DFT results

GGA-PBEsol run on Ca₃Ga₃Si₂SbO₁₄ (P321, No. 150), +1.5% (0001) biaxial strain finished: average electron effective mass = 0.44 m_e
r2SCAN meta-GGA run on Ba₃Ir₃In (Cmcm, No. 63) finished: real part of the dielectric function at 633 nm = 4.5, imaginary part of the dielectric function at 633 nm = 15
HSE06+SOC run on CdBeS₂ (Pmc2₁, No. 26), p-type carriers finished: maximum power factor divided by relaxation time at 300 K = 5.7 ×10¹⁰ W/(m K² s), maximum power factor divided by relaxation time at 600 K = 17 ×10¹⁰ W/(m K² s), maximum power factor divided by relaxation time at 900 K = 34 ×10¹⁰ W/(m K² s)
r²SCAN+rVV10 run on (C12H10O4N2)Cl2 (C2) finished: compression modulus = 19 GPa
r²SCAN+rVV10 run on HoMg(110)/NiSb(101̄0) finished: ideal work of separation (W_sep) = 2.70 J/m^2, shortest interatomic distance across the interface = 2.82 Å, work function of HoMg minus that of NiSb = -0.94 eV
r²SCAN+U run on CuCoO₂ (Pca2₁, No. 29) finished: crystal density = 4.64 g/cm3, decomposition energy (negative if stable) = 243 meV/atom, electronic density of states at the Fermi level N(EF) = 0.24 per eV per atom
r²SCAN+rVV10 run on Sr₃Ca₂Sb₃ (P6₃/mcm, No. 193) finished: N_4d(EF) of Sr in states/(eV·Sr atom) = 0.031, N_3d(EF) of Ca in states/(eV·Ca atom) = 0.003, N_5s(EF) of Sb in states/(eV·Sb atom) = 0.001, N_5p(EF) of Sb in states/(eV·Sb atom) = 0.003
HSE06+SOC run on Al0.4375Ga0.5625As/Al0.125Ga0.875As on GaAs(001) finished: conduction-band offset (Al₀.₁₂₅Ga₀.₈₇₅As minus Al₀.₄₃₇₅Ga₀.₅₆₂₅As) = -0.298 eV, valence-band offset (Al₀.₄₃₇₅Ga₀.₅₆₂₅As minus Al₀.₁₂₅Ga₀.₈₇₅As) = -0.179 eV, theoretical Eg(Al₀.₄₃₇₅Ga₀.₅₆₂₅As) = 1.916 eV, theoretical Eg(Al₀.₁₂₅Ga₀.₈₇₅As) = 1.439 eV
r²SCAN+U run on CrRhO₄ (I4₁md, No. 109) finished: nearest-neighbour bond length d(Cr–O) = 1.91 Å, nearest-neighbour bond length d(Rh–O) = 1.94 Å
Boltzmann equation in PET-MAD, on a structure that the potential relaxed and DFT didn't run on ThRu₄As₁₂ (Im3̄, No. 204), temperature: 300, grain: 50 finished: mean lattice thermal conductivity κL at 300 K (BTE, machine learning potential) = 3.59 W m⁻¹ K⁻¹, largest principal value of the lattice thermal conductivity tensor at 300 K (machine learning interatomic potential, phonon BTE) = 3.59 W m⁻¹ K⁻¹, smallest principal value of the MLIP-based BTE lattice thermal conductivity tensor at 300 K = 3.59 W m⁻¹ K⁻¹, κL anisotropy (max/min) at 300 K from the phonon BTE with an ML potential = 1.00, direction-averaged LTC in the isotopically pure limit at 300 K (MLP-based phonon BTE) = 3.63 W m⁻¹ K⁻¹, mean frequency-normalised phonon linewidth at 300 K from MLIP-based Boltzmann transport = 1.08 %
r2SCAN meta-GGA run on Mg₄RhCu (I422, No. 97) finished: formation energy = -0.28 eV atom⁻¹
r²SCAN+rVV10 run on Ge3Se2I2 (C2/m) finished: electron effective mass m* (in-plane) = 0.17 m_e, electron DOS mass mde = 0.65 m_e, conduction-band effective DOS at 300 K = 1.3e+19 per cm³, E_CB2 − E_CB1 = 0.18 eV, hole mass = 0.20 m_e, in-plane mh* = 0.15 m_e